Calculated properties

crystal, space group, theory, density [g/cm³], energy above competing phases [meV/atom], cohesive energy [eV/atom]
TlFeO2, R32, DFT-r2SCAN, 7.60, -50, 4.46
YMnPO, P4/nmm, r²SCAN+rVV10, 4.97, -44, 5.79